First-principles data

Calculations on Fe2Ti3N3 in I4/mmm (u: 4.6, double counting: following, bands: r2scan, kelvin: 600) with r²SCAN+DMFT at 600 K with U = 4.6 eV, paramagnetic yield a paramagnet's gap by DMFT of 0.0 eV.